LiSrAlF6 (P-31c, #163), T = 300 K
functional: r²SCAN
phonon frequency below which 50% of the heat is carried: 48 1/cm
phonon frequency below which 90% of the heat is carried: 131 1/cm

Zn7Se6Te (R3m, #160)
functional: Stillinger-Weber (force field)
lowest Γ-point phonon frequency excluding acoustic modes (imaginary reported as negative): 29.23 1/cm

Cr2Pd9Pt (P4/mmm, #123)
functional: r²SCAN
average volume of chromium atoms by Bader partitioning: 10.6 Å^3
average volume of palladium atoms by Bader partitioning: 15.5 Å^3
average volume of platinum atoms by Bader partitioning: 17.1 Å^3

InGa2BSb4 (R3m)
functional: PBEsol
elastic Debye temperature θD: 248.7 K

Ca2NiNbO6 (P21/m, #11)
functional: r²SCAN+U
formation enthalpy: -2.71 eV atom⁻¹

Cu2HgTiSSe3 (Cm, #8), +3% shear, axes [001] and [010]
functional: SevenNet-l3i5+D3(BJ) (machine-learned potential)
lowest Γ-point phonon frequency excluding acoustic modes (imaginary reported as negative): 28.09 1/cm

Cr4Zr3NbF24 (Pm)
functional: HSE06
maximum absolute local magnetic moment on Cr (atomic-sphere integration): 3.17 Bohr magnetons
maximum absolute local magnetic moment on Nb (atomic-sphere integration): 0.48 Bohr magnetons

WO2(TeO3) (Cc, #9), conduction-band electrons
functional: HSE06 + SOC
thermopower at 300 K for a doping level of 1e+18 cm⁻³: -674 μV K⁻¹
thermopower at 300 K for a doping level of 1e+19 cm⁻³: -477 μV K⁻¹
thermopower at 300 K for a doping level of 1e+20 cm⁻³: -293 μV K⁻¹
thermopower at 300 K for a doping level of 1e+21 cm⁻³: -140 μV K⁻¹

Sc4Pt3Cu (R-3m, #166)
functional: r²SCAN
Im ε_inter at ħω = 3 eV: 3.5
Im ε_inter at ħω = 5 eV: 15

rhombohedral CaCO3(10-11)/orthorhombic BiNbO4(100) stack
functional: r²SCAN+rVV10
W_sep: 0.968 J/m2
shortest nearest-neighbor distance across the interface: 2.27 Å
interfacial dipole energy: -0.479 eV

Na2GaCrO4 (P2/m, #10)
functional: r²SCAN+U
me* (DOS): 2.0 m₀
Nc at 300 K: 7.1e+19 cm⁻³
energy separation to the next conduction band of the same spin: 0.40 eV
effective hole mass: 5.5 m₀
valence-band density-of-states effective mass: 13 m₀
effective density of states for holes at T = 300 K: 1.2e+21 cm⁻³

KSc2F7 (Cmmm), F vacancy, site 8q at 0.19 0.14 0.5
functional: r²SCAN with HSE06 band edges
remark: further charges may be stable
number of unpaired electrons per defect of charge +1: 0.00
number of unpaired electrons per defect of charge 0: 1